Computed values

## La2PdZn2 in C2/m
PBEsol results
cell volume V (Z = 2): 219.3 Å³

## Rb2Ag2SeTe in P-6m2
LDA results
volume of the unit cell: 176.8 Å³
number of atoms in the cell: 6
volume per atom: 29.47 Å³

## In₁₁P₈Te₄ in #111
r2SCAN+rVV10 results
volume of the conventional unit cell (Z = 1): 658.7 Å³

## Rb₂TaNbO₆ in #25
PBEsol results
volume of the conventional unit cell: 159.8 Å³
number of formula units Z: 1

## TiTaO₄ in #109
PBEsol results
unit cell volume: 267.4 Å³
number of formula units Z: 4

## hafnium monosulfide (HfS) in #186
PBEsol results
unit cell volume (4 atoms): 80.08 Å³

## Zr₄TiC₅ in #12
PBE results
cell volume: 250.0 Å³
number of formula units Z: 2
volume per atom: 12.50 Å³

## KLaFe₂Co₂As₄ in #115
r²SCAN results
cell volume V: 197.8 Å³
number of atoms in the cell: 10
volume per atom: 19.78 Å³

## Sb₄As₂Te₃ in #156
r2SCAN+rVV10 results
volume of the unit cell: 260.6 Å³
number of atoms in the cell: 9

## SnZnTeSe in #160
rev-vdW-DF2 results
unit cell volume (hexagonal axes): 678.5 Å³
number of atoms in the cell: 24

## EuCo₆Ga₆ in #191
PBE+U results
unit cell volume (13 atoms): 183.0 Å³

## CaPb₂F₆ in #139
r²SCAN results
unit cell volume: 287.8 Å³
number of atoms in the cell: 18